Crystal	Symmetry	Functional	Cell volume (12 atoms) [Å³]	Volume per atom [Å³]
GdCo4B	P6/mmm	DFT-r2SCAN	149.3	12.44